Simulation summary

Crystal & Symmetry & Functional & Hull distance [meV/atom] & Atomisation energy per atom [eV per atom] & Density of states at the Fermi level [per eV per atom] & Band-structure Sommerfeld coefficient γ_band [mJ/(mol K²)] & Theoretical density [g/cm^3] \\
\hline
CaPd4As3 & P4/mmm & r2SCAN & 49 & 4.01 & 0.45 & 8.48 & 7.90 \\